r²SCAN+U, with PBEsol+U's ε∞ run on V3O5 (space group P2/c) finished: max. Gamma-point phonon frequency (incl. LO/TO splitting) = 745 1/cm, largest principal refractive index = 3.41
r²SCAN+U, with HSE06's ε∞ run on CaLaFeSbO6 (space group P21) finished: max. Gamma-point phonon frequency (incl. LO/TO splitting) = 740 1/cm